{"compound": "Ba2GeSe4", "space_group": "P21/m", "system": "holes", "method": "HSE06 + spin-orbit coupling", "maximum power factor per unit relaxation time (PF/τ) at 300 K [×10¹⁰ W/(m K² s)]": 8.1, "maximum power factor per unit relaxation time (PF/τ) at 600 K [×10¹⁰ W/(m K² s)]": 19, "maximum power factor per unit relaxation time (PF/τ) at 900 K [×10¹⁰ W/(m K² s)]": 28}